r2SCAN gives AuPt3Th4 [#44] an unscreened free-carrier plasma energy ħω_p of 4.28 eV, a minimum Drude plasma frequency over polarization directions of 3.85 eV, a ħω of the lowest plasmon of 13.74 eV, a −ε1/ε2 at 633 nm of 0.35, a total solar absorptance of an opaque surface of 40 % and a visible transmittance T_vis at a film thickness of 10 nm of 32 %.

r2SCAN predicts that LaMgPd [#62] has a N(EF) of 0.70 per eV per atom.